The (100) facet of zircon-type thulium orthophosphate was studied in r2SCAN+rVV10 (remark: 4f levels left out), where its surface ionization potential equals 7.7 eV.

Within rev-vdW-DF2, a two-dimensional structure of IrSF (#156) (N = 2 layers) (remark: doubtful) is found to have a surface ionization potential of 5.0 eV.

Within HSE06, the (10-11) facet of potassium hexanitroruthenate(II) (#148) (O-terminated, with KO beneath, from the bulk band edges) is found to have a surface ionization potential of 6.5 eV.

Within HSE06, the (001) facet of potassium indium pyrophosphate (#14) (terminated by half a layer of O, with O beneath, from the bulk band edges) is found to have a surface ionization potential of 8.6 eV.

The (100) surface of C17H9Cl2NO3Pb (P-1) (ending in H over Cl, from the bulk band edges) was studied in r2SCAN+rVV10, where its surface ionization potential equals 6.2 eV.

Within r2SCAN, the (010) facet of TiHfSr2O6 (#7) is found to have a surface ionization potential of 6.4 eV.

The (100) surface of pyrite FeS2 (Pa-3) (ending in S over Fe, from the bulk band edges) was studied in r2SCAN, where its surface ionization potential equals 5.4 eV.

Within r2SCAN+rVV10, the (110) facet of LiCl·H2O (#63) is found to have a surface ionization potential of 7.8 eV.

The (102) facet of AuAgS4 (#13) (terminated by 2 S, with AgAu beneath, from the bulk band edges) was studied in r2SCAN, where its surface ionization potential equals 5.7 eV.

Within r2SCAN, the (010) facet of AlGa3N4 (#31) is found to have a surface ionization potential of 5.9 eV.

Within LAK, the (001) facet of TlK2Br3 (#71) (13.9-Å-thick slab) is found to have a surface ionization potential of 5.3 eV.

Within r2SCAN, the (001) facet of K2NiF4-type distrontium titanate is found to have a surface ionization potential of 4.2 eV.